DFT results

monoclinic BeWO4 [P2/c] by DFT-r2SCAN => unit cell volume (Z = 2) 125.9 Å³
triclinic TiGeF6 [P-1] by DFT-r2SCAN => conventional cell volume 246.7 Å³, number of atoms in the cell 16
cubic NaAsF6 [Fm-3m] by DFT-PBEsol => unit-cell volume 542.9 Å³, number of atoms in the cell 32
InSeCl [P3m1] by PET-OMat-S+D3(BJ) (machine-learned potential) => unit cell volume 79.16 Å³, number of atoms in the cell 3
orthorhombic BaSn2S5 [Pccn] by r2SCANh => cell volume V 829.8 Å³, number of atoms in the cell 32
tetragonal Cd2Pd [I4/mmm] by rev-vdW-DF2 => unit cell volume 110.8 Å³, number of formula units Z 2
monoclinic WRu2 [P2_1/m] by r2SCAN+rVV10 => cell volume (12 atoms) 170.3 Å³
LiYP2Se6 [R3] by r2SCAN+D4 => volume of the unit cell (hexagonal axes, 30 atoms) 762.6 Å³, volume per atom 25.42 Å³
orthorhombic HfPtSi [Imm2] by DFT-r2SCAN => cell volume (12 atoms) 197.4 Å³
NbV3Mo2Al2 [C2] by PET-OMAD-S (machine-learned potential) => unit cell volume (Z = 2) 231.0 Å³
tetragonal Zr3TiCu2 [P4mm] by DFT-r2SCAN => cell volume 109.5 Å³, number of formula units Z 1, volume per atom 18.25 Å³
tetragonal Hf2Se [P4/nmm] by r2SCAN+rVV10 => cell volume V 123.1 Å³, number of formula units Z 2
trigonal InBAl2P4 [P3m1] by DFT-PBEsol => conventional cell volume 154.5 Å³, number of formula units Z 1
pyrite-type RhTe2 by DFT-r2SCAN => unit cell volume 274.6 Å³, number of atoms in the cell 12
Ti [Im-3m] by DFT-HSE06 => unit cell volume (2 atoms) 34.43 Å³, volume per atom 17.22 Å³
FeN4 [P-1] by DFT-r2SCAN => cell volume V 37.27 Å³, number of atoms in the cell 5, volume per atom 7.453 Å³
PbSiSb2 [R3m] by PET-OMat-S (machine-learned potential) => volume of the unit cell (hexagonal axes, Z = 3) 415.1 Å³
cubic AuInSn [F-43m] by PET-OMAD-S (machine-learned potential) => cell volume V 287.8 Å³, number of formula units Z 4, volume per atom 23.99 Å³
RbLiBa2Th4CO3F12 [Cmme] by r2SCAN+rVV10 => unit cell volume (Z = 4) 1458 Å³, volume per atom 15.19 Å³
tetragonal NbRu2Zn [P4/mmm] by DFT-r2SCAN => volume of the unit cell (Z = 1) 58.20 Å³
trigonal In2HfZrSi2 [P-3m1] by DFT-PBE => volume of the conventional unit cell 116.9 Å³, number of formula units Z 1
tetragonal Pb2ScTaO6 [P4/mmm] by DFT (LDA) => cell volume 130.1 Å³, number of atoms in the cell 10
rhombohedral Zn5S3SeTe [R3m] by Stillinger-Weber (force field) => volume of the unit cell (hexagonal axes) 672.9 Å³, number of formula units Z 3
tetragonal HfFeAs [P4/nmm] by DFT-r2SCAN => volume of the unit cell (6 atoms) 94.26 Å³